First-principles data

Crystal & Symmetry & Functional & O K-edge XLD [Mb] & BSE depth of the lowest-energy O K-edge XAS peak below the CBM [eV] \\
\hline
monoclinic nitrosonium hexafluorophosphate & P2$_1$, no. 4 & BSE on r2SCAN & 9.92 & 8.0 \\